Within SOGGA, Pt4CoRhCu8 (space group P2/m) is found to have a magnetic moment of 0.1 μB/atom. Within r2SCAN+rVV10 shifted to the HSE06 gap, YIn2AlSe6 (space group C2/c) is found to have a refractive index at 589 nm (at 17° from c) of 2.73, a refractive index at 589 nm (at 38° from a) of 2.86 and a refractive index at 589 nm (along b) of 2.88.